Calculated properties

NiCr2S4 (C2/m, #12) by DFT (r2SCAN) -> volume of the unit cell (14 atoms) 225.7 Å³
GdCu2O4 (I4_1/a, #88) by hybrid DFT (HSE06) -> unit cell volume (Z = 4) 312.8 Å³
Sc3RuPt2Ga3 (P-62m, #189) by DFT (r2SCAN) -> unit cell volume 151.9 Å³, number of formula units Z 1
HfZr3O (Pm-3m, #221) by r2SCAN+rVV10 -> conventional cell volume 92.35 Å³, number of atoms in the cell 5, volume per atom 18.47 Å³
Cd5S4Te (R3m, #160) by vdW-DF-cx -> unit cell volume (hexagonal axes) 804.1 Å³, number of formula units Z 3, volume per atom 26.80 Å³
LaAgIn5 (P4/mmm, #123) by vdW-DF3-opt1 -> unit cell volume (7 atoms) 176.5 Å³, volume per atom 25.22 Å³
NaMgAu2In2 (P-3m1, #164) by PET-MAD-S 1.6 (machine-learned potential) -> unit cell volume (6 atoms) 126.2 Å³
SrCa2N2 (P-3m1) by r2SCAN+rVV10 -> unit-cell volume (Z = 1) 91.93 Å³
RbPb2BiSe4 (R-3m, #166) by r2SCAN+rVV10 -> unit cell volume (hexagonal axes, 24 atoms) 736.1 Å³
α-GaN by MACE-MPA-0 (machine-learned potential) -> unit-cell volume 46.70 Å³, number of atoms in the cell 4, volume per atom 11.68 Å³
BiCuP2Te6 (R-3) by r2SCAN+rVV10 -> unit cell volume (hexagonal axes) 1844 Å³, number of atoms in the cell 60
LiBiO3 (R3c, #161) by DFT-PBE -> unit cell volume (hexagonal axes) 363.6 Å³, number of formula units Z 6
Ti4SiC3 MAX phase by DFT (r2SCAN) -> cell volume V (Z = 2) 185.3 Å³, volume per atom 11.58 Å³
NbMo5 (C2/m, #12) by r2SCAN+SOC -> volume of the conventional unit cell (Z = 2) 191.6 Å³
Ba2GdFeO6 (Fm-3m, #225) by r2SCAN+U -> conventional cell volume (Z = 4) 561.6 Å³
KB3O5 (P21/c) by r2SCAN+D3 -> conventional cell volume 1280 Å³, number of atoms in the cell 108
MgP2TiSe6 (C2) by PBE+D3(BJ) (remark: not the ground state) -> unit cell volume (Z = 2) 450.4 Å³
LaNiGe2 (R-3m) by r2SCAN+rVV10 -> unit-cell volume (hexagonal axes) 231.4 Å³, number of formula units Z 3
HfGeO4 (I4_1/a, #88) by DFT-PBEsol -> cell volume (24 atoms) 244.8 Å³, volume per atom 10.20 Å³
SnCu (R-3m) by DFT-PBEsol -> unit cell volume (hexagonal axes, 6 atoms) 109.1 Å³
Be2In3Al2Si2N9 (Pna2_1, #33) by HSEsol -> volume of the unit cell 759.6 Å³, number of formula units Z 4
Cu2NiIn (Cmcm) by DFT (r2SCAN) -> unit cell volume 213.3 Å³, number of formula units Z 4
LaZnSn (P6_3/mmc, #194) by DFT (r2SCAN) -> cell volume (12 atoms) 315.1 Å³
Pd5Sn (Pmmn) by DFT (r2SCAN) -> volume of the conventional unit cell (Z = 2) 187.3 Å³, volume per atom 15.61 Å³